| Crystal | Space group | Method | Result |
|---|---|---|---|
| Sc3As2P | P-3m1, no. 164 | r²SCAN | atomic volume 19.9 Å3/atom |
| WTe4Cl | P-1, no. 2 | r²SCAN+rVV10 | Bader partial charge averaged over W sites 0.83 e; Bader partial charge averaged over Te sites -0.05 e; Bader partial charge averaged over Cl sites -0.64 e |
| Ba2Ca2P2O | I4/mmm, no. 139 | r²SCAN+rVV10 | avg. Bader vol. (Ba) 28.8 Å3; avg. Bader vol. (Ca) 13.1 Å3; avg. Bader vol. (P) 39.5 Å3; avg. Bader vol. (O) 15.2 Å3 |
| Sc2TiAlO | P4/mmm, no. 123 | r²SCAN | stiffness matrix element C11 204 GPa; stiffness matrix element C12 48.6 GPa; stiffness matrix element C13 76.9 GPa; stiffness matrix element C33 234 GPa; stiffness matrix element C44 77.5 GPa; stiffness matrix element C66 65.0 GPa |